1. KZn4P3 (R-3m), holes: HSE06+SOC maximum PF/τ at room temperature 8.6 ×10¹⁰ W/(m K² s), maximum PF/τ at 600 K 19 ×10¹⁰ W/(m K² s), maximum PF/τ at 900 K 29 ×10¹⁰ W/(m K² s)
2. CaLa2Te4 (I-42d), hole transport: HSE06+SOC maximum PF/τ at room temperature 5.2 ×10¹⁰ W/(m K² s), maximum PF/τ at 600 K 17 ×10¹⁰ W/(m K² s), maximum PF/τ at 900 K 26 ×10¹⁰ W/(m K² s)
3. CuScSeS (C2/m), n-type carriers: r²SCAN+SOC (remark: The undoped crystal's own electrons and holes change the coefficient by 10 μV/K or more up to 10¹⁸ per cm³ at 900 K, and the second set's often at heavier doping and lower temperature too. Those values hang on the gap, and on giving electrons and holes the same relaxation time. r2SCAN usually makes a gap too narrow. HSE06 gives these bands a gap of 1.63 eV) maximum PF/τ at room temperature 13 ×10¹⁰ W/(m K² s), maximum PF/τ at 600 K 32 ×10¹⁰ W/(m K² s), maximum PF/τ at 900 K 57 ×10¹⁰ W/(m K² s)
4. LaTaS4 (I4_1/amd), hole transport: r²SCAN+SOC maximum PF/τ at room temperature 10 ×10¹⁰ W/(m K² s), maximum PF/τ at 600 K 21 ×10¹⁰ W/(m K² s), maximum PF/τ at 900 K 31 ×10¹⁰ W/(m K² s)
5. alpha-ThP2O7, n-type carriers: HSE06+SOC maximum PF/τ at room temperature 3.0 ×10¹⁰ W/(m K² s), maximum PF/τ at 600 K 7.0 ×10¹⁰ W/(m K² s), maximum PF/τ at 900 K 9.3 ×10¹⁰ W/(m K² s)
6. CaIrO3-type MgGeO3, n-type carriers: r²SCAN+SOC maximum PF/τ at room temperature 2.3 ×10¹⁰ W/(m K² s), maximum PF/τ at 600 K 6.5 ×10¹⁰ W/(m K² s), maximum PF/τ at 900 K 12 ×10¹⁰ W/(m K² s)
7. Cu2GaAlSe2S2 (C2), hole transport: r²SCAN+SOC maximum PF/τ at room temperature 15 ×10¹⁰ W/(m K² s), maximum PF/τ at 600 K 43 ×10¹⁰ W/(m K² s), maximum PF/τ at 900 K 59 ×10¹⁰ W/(m K² s)
8. Ag5(PO4)Se (P4/nmm), n-type carriers: r²SCAN+SOC (remark: The undoped crystal's own electrons and holes change the coefficient by 10 μV/K or more up to 10¹⁸ per cm³ at 600 K and up to 10¹⁹ at 900 K, and the second set's often at heavier doping and lower temperature too. Those values hang on the gap, and on giving electrons and holes the same relaxation time. r2SCAN usually makes a gap too narrow. HSE06 gives these bands a gap of 1.34 eV) maximum PF/τ at room temperature 2.1 ×10¹⁰ W/(m K² s), maximum PF/τ at 600 K 5.7 ×10¹⁰ W/(m K² s), maximum PF/τ at 900 K 10 ×10¹⁰ W/(m K² s)
9. Sn4GeSe5 (I4), electrons: HSE06+SOC maximum S²σ/τ at 600 K for abs(S) ≥ 100 μV/K 32 ×10¹⁰ W/(m K² s)
10. PrBi2O4Br (P4/mmm), holes: r²SCAN+SOC maximum S²σ/τ at room temperature for abs(S) ≥ 100 μV/K 12 ×10¹⁰ W/(m K² s)
11. MgHgO2 (R-3m), n-type carriers: HSE06+SOC maximum PF/τ at room temperature 21 ×10¹⁰ W/(m K² s), maximum PF/τ at 600 K 49 ×10¹⁰ W/(m K² s), maximum PF/τ at 900 K 78 ×10¹⁰ W/(m K² s)
12. fersmite (CaNb2O6), n-type carriers: HSE06+SOC (remark: The electrons are so heavy that they may hop rather than move in bands, which the calculation assumes) maximum PF/τ at room temperature 14 ×10¹⁰ W/(m K² s), maximum PF/τ at 600 K 18 ×10¹⁰ W/(m K² s), maximum PF/τ at 900 K 19 ×10¹⁰ W/(m K² s)
13. t-LaNbO4, hole transport: r²SCAN+SOC maximum PF/τ at room temperature 27 ×10¹⁰ W/(m K² s), maximum PF/τ at 600 K 31 ×10¹⁰ W/(m K² s), maximum PF/τ at 900 K 31 ×10¹⁰ W/(m K² s)
14. Yb4As2O (I4/mmm), n-type carriers: r²SCAN+SOC (remark: The undoped crystal's own electrons and holes change the coefficient by 10 μV/K or more up to 10²⁰ per cm³ at 300 K, up to 10²¹ at 600 K and up to 10²¹ at 900 K, and the second set's often at heavier doping and lower temperature too. Those values hang on the overlap, and on giving electrons and holes the same relaxation time. r2SCAN can close a real gap) maximum PF/τ at room temperature 19 ×10¹⁰ W/(m K² s), maximum PF/τ at 600 K 51 ×10¹⁰ W/(m K² s), maximum PF/τ at 900 K 72 ×10¹⁰ W/(m K² s)
15. β-MgAgSb (P4/nmm), holes: HSE06+SOC maximum PF/τ at room temperature 0.79 ×10¹⁰ W/(m K² s), maximum PF/τ at 600 K 3.8 ×10¹⁰ W/(m K² s), maximum PF/τ at 900 K 9.8 ×10¹⁰ W/(m K² s)
16. orthorhombic antiperovskite Ca3GeO (Pnma), hole transport: HSE06+SOC maximum S²σ/τ at 600 K for abs(S) ≥ 100 μV/K 21 ×10¹⁰ W/(m K² s)
17. CaHI (P4/nmm), hole transport: r²SCAN+SOC maximum PF/τ at room temperature 5.0 ×10¹⁰ W/(m K² s), maximum PF/τ at 600 K 14 ×10¹⁰ W/(m K² s), maximum PF/τ at 900 K 30 ×10¹⁰ W/(m K² s)
18. Cd2Ge2AsP3 (C2), hole transport: r²SCAN+SOC (remark: The undoped crystal's own electrons and holes change the coefficient by 10 μV/K or more up to 10¹⁸ per cm³ at 900 K, and the second set's often at heavier doping and lower temperature too. Those values hang on the gap, and on giving electrons and holes the same relaxation time. r2SCAN usually makes a gap too narrow. HSE06 gives these bands a gap of 1.34 eV) maximum S²σ/τ at room temperature for abs(S) ≥ 100 μV/K 7.4 ×10¹⁰ W/(m K² s), maximum S²σ/τ at 600 K for abs(S) ≥ 100 μV/K 34 ×10¹⁰ W/(m K² s)
19. ZrBeSi (P63/mmc), electrons: r²SCAN+SOC (remark: The undoped crystal's own electrons and holes change the coefficient by 10 μV/K or more up to 10²¹ per cm³ at 300 K, up to 10²¹ at 600 K and up to 10²¹ at 900 K, and the second set's often at heavier doping and lower temperature too. Those values hang on the overlap, and on giving electrons and holes the same relaxation time. HSE06 gives these bands no gap) maximum PF/τ at room temperature 11 ×10¹⁰ W/(m K² s), maximum PF/τ at 600 K 32 ×10¹⁰ W/(m K² s), maximum PF/τ at 900 K 44 ×10¹⁰ W/(m K² s)
20. MoO3 (Pnma), hole transport: r²SCAN+SOC maximum PF/τ at room temperature 30 ×10¹⁰ W/(m K² s), maximum PF/τ at 600 K 56 ×10¹⁰ W/(m K² s), maximum PF/τ at 900 K 74 ×10¹⁰ W/(m K² s)
21. CuAlTeS (Cc), holes: HSE06+SOC maximum PF/τ at room temperature 15 ×10¹⁰ W/(m K² s), maximum PF/τ at 600 K 35 ×10¹⁰ W/(m K² s), maximum PF/τ at 900 K 50 ×10¹⁰ W/(m K² s)
22. CdZnTe2 (Cm), holes: HSE06+SOC maximum PF/τ at room temperature 4.9 ×10¹⁰ W/(m K² s), maximum PF/τ at 600 K 15 ×10¹⁰ W/(m K² s), maximum PF/τ at 900 K 26 ×10¹⁰ W/(m K² s)
23. cubic perovskite BaSnO3, hole transport: HSE06+SOC maximum PF/τ at room temperature 32 ×10¹⁰ W/(m K² s), maximum PF/τ at 600 K 64 ×10¹⁰ W/(m K² s), maximum PF/τ at 900 K 88 ×10¹⁰ W/(m K² s)
24. low-temperature monoclinic BaBiO3 (P2_1/c), hole transport: HSE06+SOC maximum PF/τ at room temperature 29 ×10¹⁰ W/(m K² s), maximum PF/τ at 600 K 59 ×10¹⁰ W/(m K² s), maximum PF/τ at 900 K 80 ×10¹⁰ W/(m K² s)